First-principles data

When triclinic Y₄MnZn (#2) is calculated with r2SCAN meta-GGA, the net magnetisation is 0.00 μB per formula unit.
When HfVS2Se2 (Pm) is calculated with vdW-DF2 (remark: another spin order may be lower), the net magnetisation is 1.06 μB per formula unit.
We ran DFT (PBEsol) on Sc4Se3S (Cmmm) and found that its net magnetisation is 0.00 μB per formula unit.
We ran r2SCAN meta-GGA on tetragonal SmRuAsO (#129) (remark: 4f moments left out) and found that its net magnetisation is 0.00 μB per formula unit.
When trigonal CdMnTe₂ (#164) is calculated with DFT-LDA (remark: another spin order may be lower), the net magnetisation is 4.78 μB per formula unit.
When tetragonal Cs₂KMoBrCl₅ (#107) is calculated with DD-r2SCANH (remark: another spin order may be lower), the net magnetisation is 3.0 μB per formula unit.
When TbInSiO5 (P21/c) is calculated with r2SCAN+rVV10 (remark: 4f moments left out), the net magnetisation is 0.00 μB per formula unit.
We ran r2SCAN meta-GGA on monoclinic K₂Ti₂O₅ (#12) and found that its net magnetisation is 0.00 μB per formula unit.
When hexagonal MnIr₃ (#194) is calculated with WC (remark: not the ground state), the net magnetisation is 1.75 μB per formula unit.
We ran r2SCAN meta-GGA on monoclinic Ag₃BiF₈ (#3) and found that its net magnetisation is 2.00 μB per formula unit.
We ran DFT (PBEsol) on tetragonal CaPd₂Au₄ (#139) and found that its net magnetisation is 0.00 μB per formula unit.
We ran r2SCAN meta-GGA on tetragonal Sc₄NbP₅ (#139) and found that its net magnetisation is 0.00 μB per formula unit.
We ran HSE06 hybrid DFT on TiVRhGa (F-43m) and found that its net magnetisation is 3.0 μB per formula unit.
When monoclinic KTeF₅ (#8) is calculated with r2SCAN+rVV10, the net magnetisation is 0.00 μB per formula unit.
We ran r2SCAN meta-GGA on cubic perovskite RbHgF₃ (#221) and found that its net magnetisation is 0.00 μB per formula unit.
We ran r2SCAN meta-GGA on rhombohedral MgHgO₂ (#166) and found that its net magnetisation is 0.00 μB per formula unit.
When monoclinic Pb₂AuBr₅ (#14) is calculated with r2SCAN+rVV10, the net magnetisation is 0.00 μB per formula unit.
We ran DFT-LDA on tetragonal TiFe₂In (#123) and found that its net magnetisation is 0.89 μB per formula unit.
We ran r2SCAN meta-GGA on AgAuS (P21) and found that its net magnetisation is 0.00 μB per formula unit.
When orthorhombic WTeS (#58) is calculated with r2SCAN+rVV10, the net magnetisation is 0.00 μB per formula unit.
When tetragonal Tl₂CaThTe₄ (#121) is calculated with r2SCAN+rVV10, the net magnetisation is 0.00 μB per formula unit.
When PbCdO2(OH)2 (P21/c) is calculated with r2SCAN+rVV10, the net magnetisation is 0.00 μB per formula unit.
We ran DFT (PBEsol) on tetragonal Zr₂Te (#129) and found that its net magnetisation is 0.00 μB per formula unit.
We ran DFT (PBEsol) on NpAu2Si2 (I4/mmm) (remark: other calculations of this phase find no net moment) and found that its net magnetisation is 3.96 μB per formula unit.
When orthorhombic Gd₂NiCu (#38) is calculated with r2SCAN meta-GGA, the net magnetisation is 15.03 μB per formula unit.
When Sc6Mn2Ga (Immm) is calculated with r2SCAN meta-GGA, the net magnetisation is 4.06 μB per formula unit.
We ran rSCAN on hexagonal WFe₂ (#194) and found that its net magnetisation is 4.58 μB per formula unit.
When hexagonal Ti₃C₂S (#194) is calculated with r2SCAN+rVV10, the net magnetisation is 0.00 μB per formula unit.
We ran r2SCAN meta-GGA on trigonal RbCu₃S₂ (#164) and found that its net magnetisation is 0.00 μB per formula unit.
When cubic CsRbMnF₆ (#216) is calculated with r2SCAN+U, the net magnetisation is 3.00 μB per formula unit.
We ran r2SCANh on triclinic MoSn₁₅Ge₈Si₇As (#1) (remark: the magnetic order is undecided) and found that its net magnetisation is 0.00 μB per formula unit.
We ran WC on orthorhombic CsRbNiF₅ (#44) (remark: another spin order may be lower) and found that its net magnetisation is 1.00 μB per formula unit.